compound; symmetry; case; theory; remark; result
Cu2NbNi9; P4/mmm, No. 123; -; r²SCAN; -; "Nb local moment -0.06 μ_B; Cu local moment 0.05 μ_B"
Bi2.571Sb1.429GeTe7; P-3m1; random alloy; HSE; -; theoretical bandgap bowing coefficient b -0.03 eV
Cu8IrNi2Ru; I4/mmm, No. 139; -; MACE-MPA-0 (machine-learned potential); -; "C44 99.00 GPa; Hill-averaged Poisson ratio 0.340; polycrystalline longitudinal elastic wave velocity v_l 4.777 km/s; shear sound speed (polycrystalline) 2.353 km/s; elastic Debye temperature θ_D 341.4 K"
Hf3ZrN; C2/m; -; r²SCAN; -; cell volume per atom 18.8 Å³/atom
HfMn4Ti5; P4/mmm, No. 123; -; r²SCAN; -; cell volume per atom 14.9 Å³/atom
CaY5; Amm2, No. 38; -; r²SCAN; -; theoretical band gap 0.00 eV
Sr2CuAl; R3m; on the lattice of Sr2PtAl; PET-OMat-S (machine-learned potential); -; softest optical mode frequency at q = 0 (negative if unstable) 61.33 cm-1
Cl4Rb2Sr; Pbam, No. 55; -; r²SCAN; -; ΔH_f -2.50 eV atom⁻¹
Pm-3m LaPd3(100)/Pnma BiCuS2(001) junction; -; -; r2SCAN+rVV10; this method failed a lab check: work of separation; work of separation W_sep 1.75 J/m2
V3PtBe8; P3m1; -; r²SCAN; -; average imaginary part of the interband relative permittivity (800–2500 nm) 38
Co4ScZn8; I4/mmm, No. 139; -; r²SCAN; -; "nearest-neighbour spacing d(Co–Co) 2.43 Å; shortest Co–Zn bond length 2.47 Å; shortest Sc–Zn bond length 2.86 Å"
Ga3InP2Sb2; Cmm2, No. 35; -; r²SCAN; -; bulk elastic modulus 63 GPa
BaAg2GeTeSe3; P1; -; r2SCAN+rVV10; -; "C11 50.6 GPa; C12 28.5 GPa; C13 24.5 GPa; C22 51.7 GPa; C23 29.1 GPa; C33 72.6 GPa"
R-3m PdCoO2(0001) contact on Pnna tin tungstate (100), lattice match 2; -; -; r2SCAN+rVV10 with HSE06 band edges; this method failed a lab check: a barrier's change between two metals on one substrate; "electron Schottky barrier 0.354 eV; hole Schottky barrier 1.42 eV"
Ni2RhSe2; P-1, No. 2; -; r²SCAN; -; "principal EFG component V_zz at the Rh site -1.30 ×10²¹ V/m²; EFG asymmetry parameter η at the Rh site 0.78"
CaFNaO4SiSr(1 1 1); Fmmm, No. 69; -; r²SCAN; -; surface energy γ 0.86 J/m2